## KPrS$_2$ (potassium praseodymium sulfide) (space group #166), valence-band holes
hybrid DFT (HSE06) results
thermoelectric power (TEP) at 300 K with doping of 1e+18 per cubic centimetre: 561 μV/K
thermoelectric power (TEP) at 300 K with doping of 1e+19 per cubic centimetre: 364 μV/K
thermoelectric power (TEP) at 300 K with doping of 1e+20 per cubic centimetre: 179 μV/K
thermoelectric power (TEP) at 300 K with doping of 1e+21 per cubic centimetre: 72 μV/K

## AgInF$_4$ (silver indium fluoride) (space group #14), n-type carriers
r²SCAN + SOC results
thermoelectric power (TEP) at 300 K with doping of 1e+18 per cubic centimetre: -397 μV/K
thermoelectric power (TEP) at 300 K with doping of 1e+19 per cubic centimetre: -207 μV/K
thermoelectric power (TEP) at 300 K with doping of 1e+20 per cubic centimetre: -65 μV/K

## L12 Pd$_3$Sn, n-type carriers
r²SCAN + SOC results
remark: The undoped crystal's own electrons and holes change the coefficient by 10 μV/K or more up to 10²¹ per cm³ at 300 K, up to 10²¹ at 600 K and up to 10²¹ at 900 K, and the second set's often at heavier doping and lower temperature too. Those values, of which some even have their sign reversed, hang on the overlap, and on giving electrons and holes the same relaxation time
thermoelectric power (TEP) at 300 K with doping of 1e+18 per cubic centimetre: 43 μV/K
thermoelectric power (TEP) at 300 K with doping of 1e+19 per cubic centimetre: 43 μV/K
thermoelectric power (TEP) at 300 K with doping of 1e+20 per cubic centimetre: 42 μV/K
thermoelectric power (TEP) at 300 K with doping of 1e+21 per cubic centimetre: 1 μV/K